DFT results

r²SCAN gives HfCoGe2 in P4/nmm a plasma frequency of 3.69 eV, a rms Fermi velocity of 4.50 ×10⁵ m/s, a resistivity times mean free path of 17.8 ×10⁻¹⁶ Ω m², a lowest plasma frequency of 3.26 eV, a highest plasma frequency of 3.88 eV and a resistivity times mean free path along best axis of 16.4 ×10⁻¹⁶ Ω m².
r²SCAN predicts that Sr<sub>4</sub>GaSn in C2/c, #15 has a plasma frequency of 1.94 eV, a rms Fermi velocity of 4.68 ×10⁵ m/s, a resistivity times mean free path of 79.3 ×10⁻¹⁶ Ω m², a lowest plasma frequency of 0.67 eV, a highest plasma frequency of 3.15 eV and a resistivity times mean free path along best axis of 37.1 ×10⁻¹⁶ Ω m².
r²SCAN predicts that Y<sub>6</sub>PaO<sub>12</sub> in R-3, #148 has a plasma frequency of 0.70 eV, a rms Fermi velocity of 0.64 ×10⁵ m/s, a resistivity times mean free path of 71.0 ×10⁻¹⁶ Ω m², a lowest plasma frequency of 0.65 eV, a highest plasma frequency of 0.72 eV and a resistivity times mean free path along best axis of 66.5 ×10⁻¹⁶ Ω m².
r2SCAN+U gives Cu2CoFe3(PO4)6 in P1 a plasma frequency of 0.51 eV, a rms Fermi velocity of 0.79 ×10⁵ m/s, a resistivity times mean free path of 163 ×10⁻¹⁶ Ω m², a lowest plasma frequency of 0.31 eV, a highest plasma frequency of 0.65 eV and a resistivity times mean free path along best axis of 109 ×10⁻¹⁶ Ω m².
r²SCAN predicts that ZrTa14Nb in Cmmm has a plasma frequency of 6.56 eV, a rms Fermi velocity of 4.79 ×10⁵ m/s, a resistivity times mean free path of 5.93 ×10⁻¹⁶ Ω m², a lowest plasma frequency of 5.83 eV, a highest plasma frequency of 7.55 eV and a resistivity times mean free path along best axis of 4.54 ×10⁻¹⁶ Ω m².
r²SCAN gives ScMnPd<sub>14</sub> in P4/mmm, #123 a plasma frequency of 4.42 eV, a rms Fermi velocity of 3.41 ×10⁵ m/s, a resistivity times mean free path of 10.5 ×10⁻¹⁶ Ω m², a lowest plasma frequency of 3.87 eV, a highest plasma frequency of 4.67 eV and a resistivity times mean free path along best axis of 9.70 ×10⁻¹⁶ Ω m².
r2SCAN+rVV10 gives SrAu2As4 in Fddd a plasma frequency of 0.48 eV, a rms Fermi velocity of 2.91 ×10⁵ m/s, a resistivity times mean free path of 711 ×10⁻¹⁶ Ω m², a lowest plasma frequency of 0.32 eV, a highest plasma frequency of 0.58 eV and a resistivity times mean free path along best axis of 445 ×10⁻¹⁶ Ω m².
r²SCAN predicts that Ta<sub>3</sub>B<sub>2</sub>As in P6<sub>3</sub>/mmc, #194 has a plasma frequency of 2.72 eV, a rms Fermi velocity of 4.56 ×10⁵ m/s, a resistivity times mean free path of 32.4 ×10⁻¹⁶ Ω m², a lowest plasma frequency of 2.19 eV, a highest plasma frequency of 3.55 eV and a resistivity times mean free path along best axis of 19.6 ×10⁻¹⁶ Ω m².
r²SCAN predicts that Y<sub>4</sub>C<sub>2</sub>TeS in P-6m2, #187 has a plasma frequency of 1.57 eV, a rms Fermi velocity of 3.89 ×10⁵ m/s, a resistivity times mean free path of 82.6 ×10⁻¹⁶ Ω m², a lowest plasma frequency of 0.54 eV, a highest plasma frequency of 1.88 eV and a resistivity times mean free path along best axis of 58.4 ×10⁻¹⁶ Ω m².
r²SCAN predicts that TiCu<sub>9</sub> in C2/m, #12 has a plasma frequency of 4.08 eV, a rms Fermi velocity of 4.20 ×10⁵ m/s, a resistivity times mean free path of 13.7 ×10⁻¹⁶ Ω m², a lowest plasma frequency of 3.31 eV, a highest plasma frequency of 4.44 eV and a resistivity times mean free path along best axis of 11.1 ×10⁻¹⁶ Ω m².
r2SCAN+rVV10 gives rock-salt neodymium antimonide a plasma frequency of 2.31 eV, a rms Fermi velocity of 7.56 ×10⁵ m/s and a resistivity times mean free path of 71.2 ×10⁻¹⁶ Ω m².
r²SCAN gives La<sub>3</sub>Cu<sub>4</sub>Sb<sub>4</sub>O<sub>2</sub> in I4/mmm, #139 a plasma frequency of 2.78 eV, a rms Fermi velocity of 4.96 ×10⁵ m/s, a resistivity times mean free path of 34.6 ×10⁻¹⁶ Ω m², a lowest plasma frequency of 0.63 eV, a highest plasma frequency of 3.38 eV and a resistivity times mean free path along best axis of 23.8 ×10⁻¹⁶ Ω m².
r²SCAN predicts that Pd<sub>13</sub>Al<sub>2</sub> in P-1, #2 has a plasma frequency of 3.72 eV, a rms Fermi velocity of 2.57 ×10⁵ m/s, a resistivity times mean free path of 11.7 ×10⁻¹⁶ Ω m², a lowest plasma frequency of 3.30 eV, a highest plasma frequency of 4.17 eV and a resistivity times mean free path along best axis of 9.62 ×10⁻¹⁶ Ω m².
r²SCAN gives ScRuAl<sub>3</sub> in Pm-3m, #221 a plasma frequency of 3.70 eV, a rms Fermi velocity of 5.40 ×10⁵ m/s and a resistivity times mean free path of 19.8 ×10⁻¹⁶ Ω m².
r²SCAN gives Ag<sub>2</sub>Au<sub>8</sub>Bi in C2/m, #12 a plasma frequency of 5.26 eV, a rms Fermi velocity of 8.92 ×10⁵ m/s, a resistivity times mean free path of 16.7 ×10⁻¹⁶ Ω m², a lowest plasma frequency of 4.81 eV, a highest plasma frequency of 6.05 eV and a resistivity times mean free path along best axis of 13.1 ×10⁻¹⁶ Ω m².
r²SCAN predicts that WMoRhPt in Pmmm has a plasma frequency of 6.22 eV, a rms Fermi velocity of 5.92 ×10⁵ m/s, a resistivity times mean free path of 8.48 ×10⁻¹⁶ Ω m², a lowest plasma frequency of 5.03 eV, a highest plasma frequency of 6.74 eV and a resistivity times mean free path along best axis of 7.24 ×10⁻¹⁶ Ω m².